Q: What does DFT-r2SCAN give for BiSrBa (space group P4/nmm)?
A: The unit cell volume is 256.8 Å³ and the number of atoms in the cell is 6.

Q: What does BEEF-vdW give for AlPdMg4 (space group I422)?
A: The unit cell volume is 240.5 Å³, the number of formula units Z is 2 and the volume per atom is 20.04 Å³.

Q: What does PBE+U give for GaCoLiF6 (space group P321)?
A: The unit cell volume is 303.5 Å³ and the number of atoms in the cell is 27.

Task: estimate the vdW-DF3-opt2 result for Zn2P2Se6 (space group C2/m).
Answer: unit cell volume 457.4 Å³ and number of atoms in the cell 20

Task: estimate the r2SCAN+U+rVV10 result for Sr2CuCl6 (space group P21/c).
Answer: unit cell volume 437.9 Å³ and number of atoms in the cell 18

Task: estimate the DFT-r2SCAN result for HfYKS4 (space group Cmcm).
Answer: unit cell volume (Z = 4) 741.7 Å³ and volume per atom 26.49 Å³

Task: estimate the DFT-r2SCAN result for Pt2Rh3Fe4 (space group C2/m).
Answer: unit cell volume (18 atoms) 248.0 Å³

Q: What does DFT-r2SCAN give for CdCrRh2 (space group P4/mmm) (remark: doubtful: a missing or small moment may come from starting with too little spin, or none)?
A: The unit cell volume is 57.59 Å³ and the number of formula units Z is 1.

Q: What does DFT (LDA) give for CuPt-ordered GaInSb2 (space group R3m)?
A: The unit cell volume (hexagonal axes, 12 atoms) is 369.0 Å³.

Q: What does DFT-r2SCAN give for simple cubic tin?
A: The unit cell volume (1 atom) is 28.60 Å³.

Task: estimate the DFT-r2SCAN result for RuCs2H6Te (space group Imm2).
Answer: unit cell volume (20 atoms) 397.4 Å³

Q: What does DFT-HSE06 give for Sn2PbBeTe4 (space group P2/m)?
A: The unit cell volume is 238.1 Å³ and the number of atoms in the cell is 8.